r²SCAN gives Ba₃SrYb₂Re₂O₁₂ in Cm a sizes of spin moments (with spin-orbit coupling, Yb) of 0.57 μB, a sizes of spin moments (with spin-orbit coupling, Re) of 0.74 μB and a net spin moment (with spin-orbit coupling) of 2.08 μB per formula unit. r²SCAN gives MnIr₅ in Cmmm a sizes of spin moments (with spin-orbit coupling, Mn) of 3.40 μB and a net spin moment (with spin-orbit coupling) of 2.29 μB per formula unit. r²SCAN predicts that TcPt₃ in I4/mmm has a sizes of spin moments (with spin-orbit coupling, Tc) of 1.09 μB. r²SCAN predicts that Mn₃Rh₂Pt in P3̄m1 has a sizes of spin moments (with spin-orbit coupling, Mn) of 3.95 μB and a sizes of spin moments (with spin-orbit coupling, Pt) of 0.46 μB.